When Sr4Ni3Sb in Pmm2 is calculated with PBEsol+DMFT, the electronic heat capacity coefficient γ is 13.376 mJ/(mol K²).
When amorphous Pb42Ge25Bi21Nb12 oxide is calculated with r²SCAN+rVV10 (remark: a learned potential made the glass), the vibrational entropy at 300 K is 3.32 k_B per atom and the zero-point energy is 57.1 meV/atom.
We ran PBEsol+DMFT on manganese tetraboride (MnB4) in Immm (+1.2% biaxial strain in the (100) plane) and found that its electronic heat capacity coefficient γ is 9.465 mJ/(mol K²).
We ran r²SCAN on Ir3Pt in R-3m and found that its energy above hull is 35 meV/atom, its cohesive energy is 6.73 eV/atom, its states at Fermi level is 1.04 per eV per atom, its unenhanced Sommerfeld coefficient is 9.76 mJ/(mol K²), its density is 22.13 g/cm³ and its formation energy with spin-orbit coupling is 0.037 eV/atom.